Simulation summary

Sr₂ThF₈ [I4/mmm, tetragonal] | r2SCAN meta-GGA | cell volume (Z = 2) 387.9 Å³